| formula | space group | functional | volume of the conventional unit cell [Å³] | number of atoms in the cell |
|---|---|---|---|---|
| Nb₂Se₁₀Sn₃ | C2/m, monoclinic | r2SCAN+D3(BJ) | 766.3 | 30 |